Calculated properties

[vdW-DF2] ordered HgS0.5Se0.5 [No. 115]: energy relative to the I-42d structure = 1.79 meV/atom